DFT results

Compound; Space group; Method; Interband ε2 averaged over 800–2500 nm
rhombohedral Bi2 Pd15 Sr2; #166; r2SCAN; 54
tetragonal Cu4 Pd8 Sr1; #139; r2SCAN; 37